Ca-Y-Au compound CaYAu₄ in Amm2, No. 38 | r2SCAN | volume: 21.4 Å³/atom
Zn6PbS6Se in R3m | HSE06 | volume: 22.1 Å³/atom